DFT results

Nb₃C₂ (C2/m) by r2SCAN+rVV10 => net magnetic moment 0.00 μB per formula unit
PtW₃Ti₂ (P4/mmm) by r²SCAN => net magnetic moment 0.00 μB per formula unit